Computed values

formula	symmetry	method	remark	result
SbS2	C2/m	r²SCAN+SOC	The undoped crystal's own electrons and holes change the coefficient by 10 μV/K or more up to 10¹⁹ per cm³ at 900 K, and the second set's often at heavier doping and lower temperature too. Those values hang on the gap, and on giving electrons and holes the same relaxation time. r2SCAN usually makes a gap too narrow. HSE06 gives these bands a gap of 1.34 eV	undoped Seebeck coefficient with scattering by density of states (600 K) -627 μV/K; undoped Seebeck coefficient with scattering by density of states (900 K) -448 μV/K
ZnGaAlTe3Se	P1	HSE06+SOC	-	undoped Seebeck coefficient with scattering by density of states (900 K) -441 μV/K